Task: estimate the HSE06 result for TaWIr₆ (space group P6̄m2).
Answer: calculated VBM–CBM gap 0.00 eV

Task: estimate the r2SCAN result for YMoN₃ (space group Pmc2₁).
Answer: m_e* 1.30 m₀

Task: estimate the HSE06 result for a pair made of F at an interstitial site and Mg incorporated on the Zr sublattice in monoclinic ZrO₂ (remark: Mg_Zr–F_i(-1) can rearrange into a lower defect; Mg_Zr–F_i can rearrange into a lower defect; the host may rearrange around F_i(0); F_i can rearrange into a lower defect).
Answer: association energy for neutral pair from neutral constituents (> 0 is attractive) 0.39 eV

Q: What does DD-r2SCANH give for B₂AsP (space group P4̄m2)?
A: The calculated VBM–CBM gap is 1.53 eV.

Q: What does r2SCAN give for Si₂Te₃ (space group C2)?
A: The calculated density is 4.23 g/cm³, the energy above the lowest-energy combination of other phases is 24 meV per atom and the atomisation energy per atom is 3.33 eV per atom.
Measurements on Si2Te3 (hexagonal, P-31c) find a density of 4.5 g/cm³.

Task: estimate the r2SCAN result for LaTaN₂ (space group Pnma).
Answer: unscreened Drude ħω_p 3.09 eV, smallest principal value of unscreened ħω_p 2.54 eV, ħω of the lowest plasmon 2.85 eV, width of the transparency window above the plasmon 0.00 eV, percentage of solar radiation absorbed by an opaque slab 51 % and luminous transmittance of a 10 nm thick film 42 %

Q: What does r2SCAN+rVV10 give for YSe₃ (space group Cmcm)?
A: The ħω_p is 6.66 eV, the Fermi velocity v_F (rms) is 15.4 ×10⁵ m/s, the figure of merit ρ_0λ is 17.2 ×10⁻¹⁶ Ω m², the lowest Drude plasma frequency is 0.47 eV, the largest principal plasma frequency is 8.15 eV and the ρλ product along the best axis is 11.5 ×10⁻¹⁶ Ω m².

Q: What does r2SCAN give for Y3Co8Al (space group R3m)?
A: The electric field gradient V_zz at Al is -0.23 ×10²¹ V/m², the electric field gradient asymmetry η at the aluminum nucleus is 0.00, the abs(C_Q) for Al is 0.801 MHz and the highest Al NQR frequency is 0.240 MHz.

Q: What does r2SCAN give for Ce2CrN3 (space group Immm)?
A: The B_0 is 180 GPa.

Task: estimate the r2SCAN + spin-orbit coupling result for ZnIn₃AsTe₄ (space group P1) (remark: The undoped crystal's own electrons and holes change the coefficient by 10 μV/K or more up to 10¹⁸ per cm³ at 900 K, and the second set's often at heavier doping and lower temperature too. Those values hang on the gap, and on giving electrons and holes the same relaxation time. r2SCAN usually makes a gap too narrow. HSE06 gives these bands a gap of 1.20 eV).
Answer: Seebeck coefficient α at 600 K without doping -488 uV/K and Seebeck coefficient α at 900 K without doping -307 uV/K

Task: estimate the r2SCAN+U result for CeOCl (space group P4/nmm) (at 300 K).
Answer: ω at 50% κ_ph accumulation 78 1/cm and ω at 90% κ_ph accumulation 347 1/cm

Task: estimate the r2SCAN result for a (013)-oriented Zr₂Co₂Zn surface (space group Immm).
Answer: specific surface energy 2.01 J m-2